Simulation summary

Task: estimate the DFT (LDA) result for Cu₄ZrMg [F-43m].
Answer: cell volume V 326.2 Å³ and number of atoms in the cell 24

Q: What does DFT (r2SCAN) give for MoRb₂Cl₄Br₂ [I4/mmm]?
A: The cell volume V is 544.3 Å³, the number of atoms in the cell is 18 and the volume per atom is 30.24 Å³.

Q: What does DFT (PBEsol) give for AlAgZr₂ [I4/mmm]?
A: The cell volume V (Z = 2) is 151.6 Å³ and the volume per atom is 18.95 Å³.

Q: What does DFT (r2SCAN) give for Pt₂Ta [Immm]?
A: The cell volume V is 94.74 Å³ and the number of atoms in the cell is 6.

Q: What does DFT (r2SCAN) give for HfZnK₂O₄ [I-4]?
A: The cell volume V (Z = 2) is 271.7 Å³.

Task: estimate the SevenNet-l3i5 (machine-learned potential) result for Mn₃Sb [Pm-3m].
Answer: cell volume V (Z = 1) 55.42 Å³

Q: What does DFT (r2SCAN) give for Hf₃Pb₂CaO₉ [Cmmm]?
A: The cell volume V (Z = 2) is 413.8 Å³.

Q: What does r²SCAN+rVV10 give for Sn₄Sb₂P [R-3m]?
A: The cell volume V (hexagonal axes, Z = 3) is 567.0 Å³ and the volume per atom is 27.00 Å³.

Q: What does MACE-MPA-0 (machine-learned potential) give for CaLa [P4/nmm]?
A: The cell volume V is 158.9 Å³ and the number of atoms in the cell is 4.

Task: estimate the DFT (r2SCAN) result for Ba4AgGe [C2/c].
Answer: cell volume V 1044 Å³ and number of atoms in the cell 24

Q: What does PET-OMat-S+D3(BJ) (machine-learned potential) give for Al₅N₂P₂As [Imm2]?
A: The cell volume V is 317.8 Å³, the number of atoms in the cell is 20 and the volume per atom is 15.89 Å³.

Task: estimate the N12 result for Ca3NbVO8 [Cm].
Answer: cell volume V (Z = 2) 356.6 Å³ and volume per atom 13.72 Å³

Q: What does AM05 give for orthorhombic nickel monosilicide [Pnma]?
A: The cell volume V (Z = 4) is 93.96 Å³.

Q: What does DFT (PBEsol) give for Cs2Ga2As2O [C2/m]?
A: The cell volume V is 361.8 Å³ and the number of formula units Z is 2.

Task: estimate the hybrid DFT (HSE06) result for CdPb₂S₂Se [P1].
Answer: cell volume V 163.4 Å³ and number of formula units Z 1

Q: What does DFT (r2SCAN) give for TaHfN₂ [P4/nmm]?
A: The cell volume V is 88.92 Å³ and the number of atoms in the cell is 8.